When the Te–vacancy complex (Te_{Sb}–Va_{Ga}) in gallium antimonide (GaSb) is calculated with r²SCAN, the lowest obtained energy ΔE_min at 5.09 Å defect spacing and charge -2, measured from the closest-pair configuration is 0.49 eV.
We ran r²SCAN on BaMgAu₂Ga₂ in P-3m1 and found that its reflectance dip wavelength is 490 nm and its reflectance at the dip is 43 %.
When R-3c ScBO3(10-14) on P42/mnm MgF2(100) is calculated with r2SCAN+rVV10, the work of separation is 1.02 J/m^2, the shortest interatomic distance across the interface is 2.02 Å and the dipole-induced potential shift at the interface is -0.03 eV.
When LaCdO₂Br in I4mm is calculated with GGA-PBEsol (remark: doubtful), the one-third of the trace of the high-frequency dielectric tensor is 4.597 and the long-wavelength index of refraction (isotropic average) is 2.144.
We ran r2SCAN+SOC on Y2CoIn in P4/mmm and found that its m_L(Co) with spins along the c direction is 0.058 μB, its Co orbital magnetic moment (spin quantization axis along a) is 0.064 μB and its In orbital magnetic moment (spin quantization axis along a) is -0.002 μB.
We ran r²SCAN on Zr₅Mo in C2/m and found that its lowest Γ-point phonon frequency excluding acoustic modes (imaginary reported as negative) is -32.69 cm⁻¹.
When LaMg₁₀Zn₂ in Fmmm is calculated with r²SCAN, the perceptual lightness L* is 90, the colour parameter a* is 1, the b* (CIELAB color) is 1 and the chroma C* is 2.
We ran r²SCAN on Ca₂CrPt₇P₃ in I-4m2 and found that its shear modulus is 58.0 GPa, its modulus of elasticity in tension is 156 GPa, its negative ratio of transverse to axial strain is 0.34, its density is 12.1 g/cm^3, its bulk modulus B is 165 GPa and its Ranganathan–Ostoja-Starzewski anisotropy index is 0.02.